Formula, Symmetry, Method, Result
CmI₂Cl, C2/m, r²SCAN+rVV10, Cm 6d PDOS per atom integrated over occupied states 1.8; Cm 5f PDOS per atom integrated over occupied states 7.1; occupied Cm 5f band center relative to the VBM -2.47 eV; 5p-projected electron count per I site in the occupied bands 5.2; normalized first moment of the occupied I 5p projected density of states about the VBM -1.27 eV; 3p-projected electron count per Cl site in the occupied bands 5.3
LaY2Se3, P-3m1, r²SCAN+rVV10, 5d-projected electron count per La site in the occupied bands 2.2; 4f-projected electron count per La site in the occupied bands 0.2; band center ε_4f − EF of occupied La states -2.12 eV; 4d-projected electron count per Y site in the occupied bands 2.1; 4p-projected electron count per Se site in the occupied bands 4.5; band center ε_4p − EF of occupied Se states -5.01 eV
SnAgKBr₆, P3̄1c, r²SCAN+rVV10, 3p-projected electron count per K site in the occupied bands 6.0; normalized first moment of the occupied K 3p projected density of states about the VBM -12.66 eV; 4d-projected electron count per Ag site in the occupied bands 9.9; normalized first moment of the occupied Ag 4d projected density of states about the VBM -1.85 eV; 5s-projected electron count per Sn site in the occupied bands 1.2; normalized first moment of the occupied Sn 5s projected density of states about the VBM -8.08 eV
BrCl, Cmcm, r²SCAN+rVV10, 4p-projected electron count per Br site in the occupied bands 4.9; normalized first moment of the occupied Br 4p projected density of states about the VBM -2.05 eV; 3p-projected electron count per Cl site in the occupied bands 5.1; normalized first moment of the occupied Cl 3p projected density of states about the VBM -2.89 eV
Al₂Pd₄TiHf, P6̄m2, r2SCAN meta-GGA, 3p-projected electron count per Al site in the occupied bands 2.3; band center ε_3p − EF of occupied Al states -3.02 eV
Fe₁₁MoC₄, P1, r2SCAN meta-GGA, 4d-projected electron count per Mo site in the occupied bands 5.3; band center ε_4d − EF of occupied Mo states -3.51 eV; 3d-projected electron count per Fe site in the occupied bands 6.6; band center ε_3d − EF of occupied Fe states -2.89 eV; 2p-projected electron count per C site in the occupied bands 3.5; band center ε_2p − EF of occupied C states -5.48 eV
La2Mg16Zn, R3m, r2SCAN meta-GGA, 5d-projected electron count per La site in the occupied bands 3.1; band center ε_5d − EF of occupied La states -1.19 eV; 4f-projected electron count per La site in the occupied bands 0.1; band center ε_4f − EF of occupied La states -0.81 eV; 3d-projected electron count per Zn site in the occupied bands 10; band center ε_3d − EF of occupied Zn states -7.09 eV
Pd₂ScLa, R3̄m, r2SCAN meta-GGA, 5d-projected electron count per La site in the occupied bands 2.2; band center ε_5d − EF of occupied La states -2.02 eV; 4f-projected electron count per La site in the occupied bands 0.2; band center ε_4f − EF of occupied La states -2.08 eV; 3d-projected electron count per Sc site in the occupied bands 1.6; band center ε_3d − EF of occupied Sc states -2.17 eV
In7Sn3Bi2, P2/m, r2SCAN meta-GGA, 5p-projected electron count per Sn site in the occupied bands 2.3; band center ε_5p − EF of occupied Sn states -3.10 eV; 6s-projected electron count per Bi site in the occupied bands 1.8; band center ε_6s − EF of occupied Bi states -10.86 eV; 6p-projected electron count per Bi site in the occupied bands 3.1; band center ε_6p − EF of occupied Bi states -2.77 eV
Ti₂CaBaO₆, Amm2, r2SCAN meta-GGA, 5p-projected electron count per Ba site in the occupied bands 5.9; normalized first moment of the occupied Ba 5p projected density of states about the VBM -10.53 eV; 3d-projected electron count per Ti site in the occupied bands 2.0; normalized first moment of the occupied Ti 3d projected density of states about the VBM -3.29 eV; 2p-projected electron count per O site in the occupied bands 5.1; normalized first moment of the occupied O 2p projected density of states about the VBM -2.43 eV
NH₄InI₃, Pmm2, r²SCAN+rVV10, 5p-projected electron count per In site in the occupied bands 1.1; band center ε_5p − EF of occupied In states -3.89 eV; 5p-projected electron count per I site in the occupied bands 5.4; band center ε_5p − EF of occupied I states -2.84 eV
NaH2F3, Pnma, r2SCAN meta-GGA, 1s-projected electron count per H site in the occupied bands 0.3; normalized first moment of the occupied H 1s projected density of states about the VBM -4.68 eV; 2p-projected electron count per F site in the occupied bands 5.7; normalized first moment of the occupied F 2p projected density of states about the VBM -1.09 eV
CdRb₂GeTe₄, I4̄2m, r²SCAN+rVV10, 4p-projected electron count per Rb site in the occupied bands 6.0; normalized first moment of the occupied Rb 4p projected density of states about the VBM -10.93 eV; 4d-projected electron count per Cd site in the occupied bands 10; normalized first moment of the occupied Cd 4d projected density of states about the VBM -8.03 eV; 4s-projected electron count per Ge site in the occupied bands 1.4; normalized first moment of the occupied Ge 4s projected density of states about the VBM -8.74 eV
Pd₂LaGe, Pnma, r2SCAN meta-GGA, 5d-projected electron count per La site in the occupied bands 2.0; band center ε_5d − EF of occupied La states -2.81 eV; 4f-projected electron count per La site in the occupied bands 0.2; band center ε_4f − EF of occupied La states -2.39 eV; 4d-projected electron count per Pd site in the occupied bands 9.2; band center ε_4d − EF of occupied Pd states -3.43 eV
PaFrB₂O₆, Pmn2₁, r2SCAN meta-GGA, 2p-projected electron count per O site in the occupied bands 4.8; normalized first moment of the occupied O 2p projected density of states about the VBM -2.40 eV
Ni₂H, P3̄m1, r2SCAN meta-GGA, 3d-projected electron count per Ni site in the occupied bands 8.9; band center ε_3d − EF of occupied Ni states -2.00 eV; 1s-projected electron count per H site in the occupied bands 1.2; band center ε_1s − EF of occupied H states -8.20 eV
PdZn3, I4/mmm, r2SCAN meta-GGA, 4d-projected electron count per Pd site in the occupied bands 9.6; band center ε_4d − EF of occupied Pd states -3.64 eV; 3d-projected electron count per Zn site in the occupied bands 10; band center ε_3d − EF of occupied Zn states -7.86 eV
Sr2Ag4SnSb3, P-4m2, r²SCAN+rVV10, 4d-projected electron count per Ag site in the occupied bands 9.8; band center ε_4d − EF of occupied Ag states -5.05 eV; 5s-projected electron count per Sn site in the occupied bands 1.7; band center ε_5s − EF of occupied Sn states -6.88 eV; 5p-projected electron count per Sn site in the occupied bands 3.0; band center ε_5p − EF of occupied Sn states -2.89 eV
C₂₄H₃₆N₁₀Ni, P1̄, r²SCAN+rVV10, 3d-projected electron count per Ni site in the occupied bands 8.5; normalized first moment of the occupied Ni 3d projected density of states about the VBM -0.98 eV; 2p-projected electron count per C site in the occupied bands 2.8; normalized first moment of the occupied C 2p projected density of states about the VBM -6.33 eV; 2p-projected electron count per N site in the occupied bands 3.5; normalized first moment of the occupied N 2p projected density of states about the VBM -5.12 eV
HfLa₆O₁₂, R3̄, r2SCAN meta-GGA, 2p-projected electron count per O site in the occupied bands 4.7; band center ε_2p − EF of occupied O states -1.42 eV
IrMoTaZr, F4̄3m, r2SCAN meta-GGA, 4d-projected electron count per Zr site in the occupied bands 3.0; band center ε_4d − EF of occupied Zr states -3.10 eV; 5d-projected electron count per Ta site in the occupied bands 3.8; band center ε_5d − EF of occupied Ta states -3.03 eV; 4d-projected electron count per Mo site in the occupied bands 5.5; band center ε_4d − EF of occupied Mo states -2.23 eV
Au₃Cs₈Br₄Cl, R3̄m, r²SCAN+rVV10, 5p-projected electron count per Cs site in the occupied bands 6.0; normalized first moment of the occupied Cs 5p projected density of states about the VBM -7.29 eV; 5d-projected electron count per Au site in the occupied bands 10; normalized first moment of the occupied Au 5d projected density of states about the VBM -1.10 eV; 4p-projected electron count per Br site in the occupied bands 5.8; normalized first moment of the occupied Br 4p projected density of states about the VBM -1.33 eV
MnScIrO6, P-31c, r²SCAN+U, 2p-projected electron count per O site in the occupied bands 4.9; band center ε_2p − EF of occupied O states -3.68 eV
C₆H₁₄F₄HfN₂O₂, C2/c, r²SCAN+rVV10, 2p-projected electron count per N site in the occupied bands 2.8; normalized first moment of the occupied N 2p projected density of states about the VBM -3.87 eV; 1s-projected electron count per H site in the occupied bands 0.6; normalized first moment of the occupied H 1s projected density of states about the VBM -4.42 eV; 5d-projected electron count per Hf site in the occupied bands 1.5; normalized first moment of the occupied Hf 5d projected density of states about the VBM -3.77 eV